DFT results

Compound; Space group; Functional; Result
half-Heusler LiCdP; F4̄3m, #216; r²SCAN; "unit cell volume 226.1 Å³; number of formula units Z 4"
CdZnHg2Se3Te; Cm; HSE; "unit cell volume 465.7 Å³; number of formula units Z 2"
Ge₃Se₄; R3̄m, #166; r²SCAN+rVV10; "unit cell volume (hexagonal axes) 464.1 Å³; number of atoms in the cell 21"
Cu2ZnTcO6; P-1; r²SCAN; "unit cell volume (Z = 2) 209.2 Å³; volume per atom 10.46 Å³"
Fe₂GaVO₆; R3, #146; HSE; "unit cell volume (hexagonal axes) 300.0 Å³; number of atoms in the cell 30"
In(CN₂)F; Cmmm, #65; r²SCAN; "unit cell volume 293.2 Å³; number of formula units Z 4"
MoSi2-type Ti₂Pd; -; r²SCAN; unit cell volume (6 atoms) 95.64 Å³
Sc6As3TeSe2; C2/m; GGA-PBEsol; "unit cell volume 493.7 Å³; number of atoms in the cell 24; volume per atom 20.57 Å³"